## RhPd₃Cu₁₂ (P4/mmm)
DFT (r2SCAN) results
imaginary part of the interband dielectric function at 0.5 eV: 42
imaginary part of the interband dielectric function at 0.75 eV: 25
imaginary part of the interband dielectric function at 1 eV: 23
imaginary part of the interband dielectric function at 1.25 eV: 23
imaginary part of the interband dielectric function at 1.5 eV: 23
imaginary part of the interband dielectric function at 2 eV: 17

## YSc₅Ru₄ (P4/mmm)
DFT (r2SCAN) results
imaginary part of the interband dielectric function at 3 eV: 12
imaginary part of the interband dielectric function at 5 eV: 11

## Ba₂CaPd₄Bi₃ (P4̄m2)
r2SCAN+rVV10 results
imaginary part of the interband dielectric function at 0.5 eV: 41
imaginary part of the interband dielectric function at 0.75 eV: 34
imaginary part of the interband dielectric function at 1 eV: 16
imaginary part of the interband dielectric function at 1.25 eV: 15
imaginary part of the interband dielectric function at 1.5 eV: 18
imaginary part of the interband dielectric function at 2 eV: 11

## PdCuSb4 (P21/c)
DFT (r2SCAN) results
imaginary part of the interband dielectric function at 0.5 eV: 60
imaginary part of the interband dielectric function at 0.75 eV: 44
imaginary part of the interband dielectric function at 1 eV: 53
imaginary part of the interband dielectric function at 1.25 eV: 49
imaginary part of the interband dielectric function at 1.5 eV: 45
imaginary part of the interband dielectric function at 2 eV: 31

## Sr₂ZnBiN (P4/mmm)
DFT (r2SCAN) results
imaginary part of the interband dielectric function at 3 eV: 11
imaginary part of the interband dielectric function at 5 eV: 7.3

## Y₃AgIn₂ (P3̄m1)
DFT (r2SCAN) results
imaginary part of the interband dielectric function at 3 eV: 13
imaginary part of the interband dielectric function at 5 eV: 5.2

## YSc₃Ni₄ (R3̄m)
DFT (r2SCAN) results
imaginary part of the interband dielectric function at 3 eV: 11
imaginary part of the interband dielectric function at 5 eV: 8.9

## MgHfNiPt (F-43m)
DFT (r2SCAN) results
imaginary part of the interband dielectric function at 0.5 eV: 176
imaginary part of the interband dielectric function at 0.75 eV: 81
imaginary part of the interband dielectric function at 1 eV: 27
imaginary part of the interband dielectric function at 1.25 eV: 12
imaginary part of the interband dielectric function at 1.5 eV: 8.1
imaginary part of the interband dielectric function at 2 eV: 8.5

## Ru₂VGe (P4/mmm)
DFT (r2SCAN) results
imaginary part of the interband dielectric function at 0.5 eV: 7.4
imaginary part of the interband dielectric function at 0.75 eV: 13
imaginary part of the interband dielectric function at 1 eV: 24
imaginary part of the interband dielectric function at 1.25 eV: 35
imaginary part of the interband dielectric function at 1.5 eV: 31
imaginary part of the interband dielectric function at 2 eV: 32

## Y3IrPt2Sn3 (P-62m)
DFT (r2SCAN) results
imaginary part of the interband dielectric function at 0.5 eV: 14
imaginary part of the interband dielectric function at 0.75 eV: 7.9
imaginary part of the interband dielectric function at 1 eV: 10
imaginary part of the interband dielectric function at 1.25 eV: 13
imaginary part of the interband dielectric function at 1.5 eV: 19
imaginary part of the interband dielectric function at 2 eV: 19

## Ti₂Al₄C₅ (R3̄m)
DFT (r2SCAN) results
imaginary part of the interband dielectric function at 3 eV: 5.8
imaginary part of the interband dielectric function at 5 eV: 7.0

## Zr3Ir2Pd (Cmmm)
DFT (r2SCAN) results
imaginary part of the interband dielectric function at 0.5 eV: 110
imaginary part of the interband dielectric function at 0.75 eV: 64
imaginary part of the interband dielectric function at 1 eV: 37
imaginary part of the interband dielectric function at 1.25 eV: 25
imaginary part of the interband dielectric function at 1.5 eV: 21
imaginary part of the interband dielectric function at 2 eV: 13

## La₂IrPtIn₄ (Amm2)
DFT (r2SCAN) results
imaginary part of the interband dielectric function at 3 eV: 15
imaginary part of the interband dielectric function at 5 eV: 8.3

## Ca3Ag8Sn (R3m)
DFT (r2SCAN) results
imaginary part of the interband dielectric function at 0.5 eV: 131
imaginary part of the interband dielectric function at 0.75 eV: 77
imaginary part of the interband dielectric function at 1 eV: 51
imaginary part of the interband dielectric function at 1.25 eV: 36
imaginary part of the interband dielectric function at 1.5 eV: 22
imaginary part of the interband dielectric function at 2 eV: 13

## Rh₄Sn₃P (Pm)
DFT (r2SCAN) results
imaginary part of the interband dielectric function at 3 eV: 14
imaginary part of the interband dielectric function at 5 eV: 10

## Y4RuAg3 (P4/mmm)
DFT (r2SCAN) results
imaginary part of the interband dielectric function at 0.5 eV: 58
imaginary part of the interband dielectric function at 0.75 eV: 34
imaginary part of the interband dielectric function at 1 eV: 22
imaginary part of the interband dielectric function at 1.25 eV: 15
imaginary part of the interband dielectric function at 1.5 eV: 12
imaginary part of the interband dielectric function at 2 eV: 12

## YGa₆Al₅ (Cmmm)
DFT (r2SCAN) results
imaginary part of the interband dielectric function at 0.5 eV: 218
imaginary part of the interband dielectric function at 0.75 eV: 120
imaginary part of the interband dielectric function at 1 eV: 87
imaginary part of the interband dielectric function at 1.25 eV: 74
imaginary part of the interband dielectric function at 1.5 eV: 54
imaginary part of the interband dielectric function at 2 eV: 34

## Mo₅CrSi₂ (P4̄m2)
DFT (r2SCAN) results
imaginary part of the interband dielectric function at 3 eV: 24
imaginary part of the interband dielectric function at 5 eV: 12

## Sc₅AgAl₄ (P4/mmm)
DFT (r2SCAN) results
imaginary part of the interband dielectric function at 3 eV: 12
imaginary part of the interband dielectric function at 5 eV: 6.0

## MoMn₄Ir (F4̄3m)
DFT (r2SCAN) results
imaginary part of the interband dielectric function at 3 eV: 24
imaginary part of the interband dielectric function at 5 eV: 11

## Fe₂RuGa (F4̄3m)
DFT (r2SCAN) results
imaginary part of the interband dielectric function at 3 eV: 20
imaginary part of the interband dielectric function at 5 eV: 7.8

## SrIr₂Al₂ (P4/nmm)
DFT (r2SCAN) results
imaginary part of the interband dielectric function at 0.5 eV: 44
imaginary part of the interband dielectric function at 0.75 eV: 31
imaginary part of the interband dielectric function at 1 eV: 30
imaginary part of the interband dielectric function at 1.25 eV: 25
imaginary part of the interband dielectric function at 1.5 eV: 22
imaginary part of the interband dielectric function at 2 eV: 24

## La2Pt4AlSn3 (P-4m2)
DFT (r2SCAN) results
imaginary part of the interband dielectric function at 3 eV: 7.5
imaginary part of the interband dielectric function at 5 eV: 7.9

## Ni₃Zn₂Ga (P3̄m1)
DFT (r2SCAN) results
imaginary part of the interband dielectric function at 3 eV: 4.9
imaginary part of the interband dielectric function at 5 eV: 7.4